Calculated properties

orthorhombic-I HfO2 (space group Pbca), O vacancy, site 8c at 0.0 0.02 0.74; DD-RSH-CAM (remark: further charges may be stable); zero-phonon transition energy for hole capture by the q = +1 defect 4.57 eV; structural relaxation energy after a defect of charge +1 captures a hole 1.35 eV; average vibrational quantum for hole capture by a center of charge +1 50 meV; lower-bound Huang-Rhys factor for capture of a hole by the defect with charge +1 27.0; classical barrier for nonradiative hole capture in charge state +1 1.92 eV; luminescence band maximum for radiative capture of a hole by the defect with charge +1 3.22 eV
brannerite-type CdV2O6 (space group C2/m), Cl on O's site, site 4i at 0.33 0 0.87; r2SCAN with HSE06 band edges (remark: further charges may be stable); zero-phonon transition energy for hole capture by the q = 0 defect 2.36 eV; structural relaxation energy after a defect of charge 0 captures a hole 0.42 eV; average vibrational quantum for hole capture by a center of charge 0 90 meV; lower-bound Huang-Rhys factor for capture of a hole by the defect with charge 0 4.6; classical barrier for nonradiative hole capture in charge state 0 2.27 eV; luminescence band maximum for radiative capture of a hole by the defect with charge 0 1.94 eV
Ba2Ge2Te5 (space group Pna21), O on Te's site, site 4a at 0.06 0.68 0.95; r2SCAN+rVV10 with HSE06 band edges; zero-phonon transition energy for hole capture by the q = -2 defect 1.03 eV; structural relaxation energy after a defect of charge -2 captures a hole 0.46 eV; average vibrational quantum for hole capture by a center of charge -2 17 meV; lower-bound Huang-Rhys factor for capture of a hole by the defect with charge -2 26.9; classical barrier for nonradiative hole capture in charge state -2 0.18 eV; luminescence band maximum for radiative capture of a hole by the defect with charge -2 0.57 eV
ordered In0.5Al0.5P (space group P-4m2, No. 115), P self-interstitial (P(i)); r2SCAN with HSE06 band edges; ZPL of the conduction-band-to-defect transition (initial charge state +1) 1.23 eV; relaxation energy for electron capture in charge state +1 1.10 eV